## RuCo$_{2}$NiSi$_{2}$ (No. 156)
DFT (r2SCAN) results
remark: another spin order may be lower
net moment m per formula unit: 2.20 μ_B

## rock-salt MnSe
hybrid DFT (HSE06) results
net magnetic moment: 0.00 μB per formula unit

## Ba8MgNi7F32 (P1)
r2SCAN+U results
remark: the magnetic order is undecided
magnetic moment: 2.00 μB per formula unit

## Cs$_{2}$NiF$_{5}$ (No. 123)
r2SCAN+U results
total magnetic moment per formula unit: 0.00 μB

## MnFePtNi$_{9}$ (No. 38)
DFT (PBEsol) results
remark: another spin order may be lower
total spin moment: 11.52 μB per formula unit

## Mo4CoRh (F-43m)
TPSS results
remark: another spin order may be lower
magnetic moment: 1.32 μB/formula unit

## TlMnMoF$_{6}$ (No. 163)
r2SCAN+U results
net moment: 8.00 μB/formula unit

## Y$_{5}$Pd$_{2}$In (No. 140)
DFT (r2SCAN) results
net magnetic moment: 0.68 μB/formula unit

## CuCd2(PO4)2 (P-1)
r2SCAN+U results
magnetic moment: 0.00 μB per formula unit

## CaPd$_{5}$Te$_{2}$ (No. 139)
DFT (PBEsol) results
net moment per formula unit: 0.00 μB

## Cd$_{2}$As$_{3}$I (No. 15)
r2SCAN+D4 results
total magnetization: 0.00 μB per formula unit

## Na3MnO4 (Pmn21)
DFT (r2SCAN) results
remark: the magnetic order is undecided
total spin moment: 2.0 μB per formula unit

## trirutile Ta$_{2}$VO$_{6}$
hybrid DFT (HSE06) results
net moment per formula unit: 0.00 μB

## L12 TiZn$_{3}$ (No. 221)
DFT (r2SCAN) results
total magnetic moment: 0.00 μB/formula unit

## AgZn$_{2}$AlS$_{4}$ (No. 82)
DFT (r2SCAN) results
total magnetic moment: 0.00 μB/formula unit

## VPt$_{2}$Te$_{6}$ (No. 164)
HSEsol results
remark: another spin order may be lower
net moment: 1.72 μB/formula unit

## Zr32BC24N7 (P4/mmm)
DFT (PBEsol) results
net moment m per formula unit: 0.00 μ_B

## Cu2MnSiSe4 (I-42m)
DFT-LDA results
remark: other calculations of this phase find no net moment
magnetic moment: 5.00 μB/formula unit

## SrCaSi$_{4}$ (No. 164)
DFT (r2SCAN) results
net moment: 0.00 μB/formula unit

## Sr$_{3}$W$_{2}$O$_{7}$ (No. 139)
DFT (r2SCAN) results
magnetic moment: 0.00 μB per formula unit

## KTaN$_{2}$ (No. 64)
DFT (r2SCAN) results
total magnetization: 0.00 μB per formula unit

## Sc$_{3}$ZrAu$_{4}$ (No. 229)
revTPSS results
total magnetic moment: 0.00 μB/formula unit

## WCu$_{5}$ (No. 155)
DFT (r2SCAN) results
remark: another spin order may be lower
magnetic moment: 1.10 μB/formula unit

## LiGaO$_{2}$ (No. 227)
DFT (r2SCAN) results
magnetic moment: 0.00 μB per formula unit